Calculated properties

MAB phase Mn₂AlB₂ (Cmmm), at a temperature of 600 K; r2SCAN (remark: metallic, and in good metals electrons carry most of the heat; the lattice part leaves out scattering by electrons, so may be too high); lattice thermal conductivity (κ_l) along [100] 19 W/(m·K); LTC along the b-axis 14 W/(m·K); lattice thermal conductivity along the c axis 13 W/(m·K)
farringtonite (Mg₃(PO₄)₂), at a temperature of 300 K; r2SCAN; κ_lat 7.6 W/(m·K); k_L (no isotope scattering) 7.7 W/(m·K); κ_L at 100 nm grain size 5.5 W/(m·K); phonon thermal diffusivity D_ph 3.5 mm²/s; constant-volume volumetric heat capacity ρc_v 2.19 MJ/(m³ K); specific-heat-weighted anharmonic phonon linewidth in percent of frequency 1.5
Ca₅As₄P₄ (C2/m), at a temperature of 600 K; r2SCAN; lattice thermal conductivity (κ_l) along [100] 1.5 W/(m·K); LTC along the b-axis 1.6 W/(m·K); lattice thermal conductivity along the c axis 1.8 W/(m·K)
Mg2PSe (R3m), at 300 K; r2SCAN; lattice thermal conductivity (κ_l) along [100] 2.7 W/(m·K); LTC along the b-axis 2.7 W/(m·K); lattice thermal conductivity along the c axis 2.0 W/(m·K)
Y₂SiO₄(CO₃) (P1̄), at a temperature of 300 K; r2SCAN; lattice thermal conductivity (κ_l) along [100] 5.2 W/(m·K); LTC along the b-axis 4.6 W/(m·K); lattice thermal conductivity along the c axis 4.1 W/(m·K)
hexagonal Al₄SiC₄, at a temperature of 600 K; r2SCAN; κ_lat 12 W/(m·K); k_L (no isotope scattering) 12 W/(m·K); κ_L at 100 nm grain size 9.5 W/(m·K); phonon thermal diffusivity D_ph 3.8 mm²/s; constant-volume volumetric heat capacity ρc_v 3.24 MJ/(m³ K); specific-heat-weighted anharmonic phonon linewidth in percent of frequency 2.0
Sr₃Si₂As₄ (C2/c), at a temperature of 300 K; r2SCAN+rVV10; κ_lat 3.6 W/(m·K); k_L (no isotope scattering) 3.7 W/(m·K); κ_L at 100 nm grain size 2.5 W/(m·K); phonon thermal diffusivity D_ph 2.5 mm²/s; constant-volume volumetric heat capacity ρc_v 1.44 MJ/(m³ K); specific-heat-weighted anharmonic phonon linewidth in percent of frequency 0.98
Pt2AlCrO8 (Immm), at 300 K; r2SCAN (remark: metallic, and in good metals electrons carry most of the heat; the lattice part leaves out scattering by electrons, so may be too high); κ_lat 48 W/(m·K); k_L (no isotope scattering) 48 W/(m·K); κ_L at 100 nm grain size 22 W/(m·K); phonon thermal diffusivity D_ph 17 mm²/s; constant-volume volumetric heat capacity ρc_v 2.87 MJ/(m³ K); specific-heat-weighted anharmonic phonon linewidth in percent of frequency 0.65